When LiNbO$_{6}$W (space group P3) is calculated with DFT (PBEsol), the conventional cell volume is 96.84 Å³ and the number of formula units Z is 1.

We ran SCAN+rVV10 on Li2BaSnO4 (space group I-42m) and found that its conventional cell volume (Z = 2) is 220.9 Å³ and its volume per atom is 13.80 Å³.